Simulation summary

Crystal  Space group  Theory  Result
CaPd2Ga  Fm-3m  GGA-PBEsol  cell volume (Z = 4) 270.9 Å³
Sr12Al14O33  I-4  PBE0  cell volume (118 atoms) 1868 Å³